Calculated properties

MnCaSi2O6 (No. 148) (-3% [11-20] uniaxial strain, lateral dimensions fixed) was studied in rigid-ion Morse (force field), where its lowest optical phonon frequency at Γ (imaginary shown as negative) equals 58.48 cm⁻¹.
Within r2SCAN + SOC, p-type transport in CdSiN2 (No. 122) is found to have a thermoelectric power at 300 K and a carrier density of 1e+18 cm⁻³ of 626 μV K⁻¹, a thermoelectric power at 300 K and a carrier density of 1e+19 cm⁻³ of 429 μV K⁻¹, a thermoelectric power at 300 K and a carrier density of 1e+20 cm⁻³ of 240 μV K⁻¹ and a thermoelectric power at 300 K and a carrier density of 1e+21 cm⁻³ of 109 μV K⁻¹.
Ce5Ga2Ge (I4/mcm) was studied in r²SCAN, where its E_f equals -0.57 eV per atom.
PdCuAg2F6 (No. 14) was studied in r2SCAN+U, where its avg. Bader vol. (Ag) equals 18.4 Å^3, its avg. Bader vol. (Cu) equals 8.7 Å^3, its avg. Bader vol. (Pd) equals 14.0 Å^3 and its avg. Bader vol. (F) equals 12.1 Å^3.
RuW2Ta3 (No. 123) was studied in PBEsol (remark: without LO-TO splitting), where its maximum zone-center phonon frequency (no LO-TO splitting) equals 218 cm⁻¹.
Within HSE06, a Li_Hg center in Hg2MgSe3 (No. 44) (remark: further charges may be stable) is found to have an E(−/+) - E_VBM of 0.04 eV and an E_CBM - E(−/+) of 0.93 eV.
TaTiGe (No. 139) was studied in SevenNet-0 (machine-learned potential), where its cell volume per atom equals 17.2 A^3/atom.
Within LDA, SrCaMgPAs (Cmc21) (at 1.5 GPa) is found to have a theoretical bandgap of 0.77 eV.